Simulation summary

C54 titanium digermanide (TiGe2), uniaxially strained by +1% along [100] by PBEsol+DMFT → Sommerfeld coefficient γ 2.751 mJ/(mol K²)
copper(II) phosphate (Cu3(PO4)2) (space group P-1) by r2SCAN → S_vib at 50 K 16 J/(mol K), S_vib at 100 K 57 J/(mol K), S_vib at 200 K 147 J/(mol K), S_vib at 298 K 224 J/(mol K), S_vib at 600 K 402 J/(mol K), S_vib at 1000 K 554 J/(mol K)